ReNi2 (space group Cmcm) by r²SCAN+rVV10 -> volume 12 Å³ per atom
LiSrN (space group #131) by DFT (r2SCAN) -> volume 18 Å³ per atom